Computed values

| Formula | Space group | Theory | Result |
|---|---|---|---|
| V4SiC2 | Cmcm | r²SCAN | volume of the conventional unit cell 304.1 Å³; number of atoms in the cell 28; volume per atom 10.86 Å³ |
| S | No. 152 | SevenNet-l3i5 (machine-learned potential) | unit cell volume 94.70 Å³; number of atoms in the cell 3 |
| NaCl-type SeSr | - | GGA-PBEsol | cell volume 238.5 Å³; number of formula units Z 4 |
| Co₃RuSi₈ | No. 65 | r²SCAN | cell volume V (Z = 2) 314.2 Å³ |
| Pd₂Sc₂Sn | No. 127 | r²SCAN | cell volume 189.2 Å³; number of atoms in the cell 10 |
| CdNiO₄Zn₂ | No. 38 | PET-OMat-S (machine-learned potential) | unit cell volume (Z = 2) 223.6 Å³; volume per atom 13.98 Å³ |
| MoNb₄Ta₄ | No. 139 | GGA-PBEsol | cell volume 311.0 Å³; number of formula units Z 2 |
| TiVS2Se2 | P2/m | PBE+D3(BJ) | unit cell volume (6 atoms) 109.4 Å³ |